formula	symmetry	method	result
Ta2WTe6	C2/m, No. 12	r²SCAN+rVV10	resistivity times mean free path along worst axis 147 ×10⁻¹⁶ Ω m²
AuGeAs	P3m1, No. 156	LDA	density of states within about 0.2 eV of the Fermi level 0.418 states/eV per atom; mean Fermi velocity 10.38 10⁵ m/s